When CdNpTiO6 (space group P-31c) is calculated with r2SCAN shifted to the HSE06 gap, the E<sub>onset</sub> (direct absorption, α = 1/μm) is 3.78 eV, the calculated E<sub>onset</sub> − E<sub>g</sub> is 0.32 eV, the E<sub>onset</sub> (direct absorption, α = 10/μm) is 4.49 eV, the direct absorption coefficient at 589 nm is 0.00 per μm and the photovoltaic efficiency limit of a 0.5 μm film from direct optical transitions is 0.4 %. We ran r2SCAN+rVV10 on tetragonal NdOBr (001) covered by B3 AlSb (100) and found that its work of interfacial separation is 0.17 J m-2, its shortest nearest-neighbour distance across the interface is 3.40 angstrom and its dipole potential step across the interface is 0.34 eV. When tetragonal Ca<sub>2</sub>Ni<sub>4</sub>ZnAs<sub>3</sub> (space group P-4m2, No. 115) is calculated with r2SCAN, the bare intraband plasma frequency ħω_p is 4.04 eV, the lowest principal unscreened plasma frequency is 3.41 eV, the ħω of the lowest plasmon is 15.63 eV, the Q<sub>LSP</sub> (−ε′/ε″) at 633 nm is 0.29, the solar absorptance of an opaque sample is 43 % and the T<sub>lum</sub> (film thickness 10 nm) is 38 %. We ran r2SCAN on Ti7NbN8 (space group Fm-3m) and found that its square root of the per-axis mean-square displacement (MSD) of Ti at 298 K is 0.060 angstrom, its square root of the per-axis mean-square displacement (MSD) of Nb at 298 K is 0.055 angstrom and its square root of the per-axis mean-square displacement (MSD) of N at 298 K is 0.058 angstrom. We ran r2SCAN on orthorhombic K<sub>2</sub>EuF<sub>6</sub> (space group Immm, No. 71) and found that its CBM effective mass is 20.00 m₀. When Ag on In's site in Ag2InAlSe4 (space group I-4) is calculated with r2SCAN+rVV10 with HSE06 band edges (remark: further charges may be stable), the unpaired electron number in the q = 0 state is 2, the unpaired electron number in the q = -1 state is 1 and the unpaired electron number in the q = -2 state is 0.00. We ran r2SCAN+rVV10 on the (100) beta-RbCrCl<sub>3</sub> surface (18.0 Å thick film) (remark: not the ground state) and found that its surface energy σ is 0.2 J m-2. We ran r2SCAN on NdCuGa3 (space group I4mm) and found that its electronic density of states at the Fermi level N(E<sub>F</sub>) is 0.26 per eV per atom.